| Formula | Symmetry | Theory | Remark | Mixing enthalpy with respect to C2 CsRbK2Pt2Te4 and C2 CsRbK2Pd2Te4 [meV atom⁻¹] |
|---|---|---|---|---|
| CsRbK2PdPtTe4 | P1 | DFT (LDA) | doubtful: it includes the strain energy of another functional's geometry | 1.435 |